We ran r2SCAN+U on Fe<sub>11</sub>InO<sub>16</sub> [Cmcm] and found that its energy separation between the spin-up and spin-down valence band maxima is 0.78 eV and its energy separation between the spin-up and spin-down conduction band minima is 0.88 eV.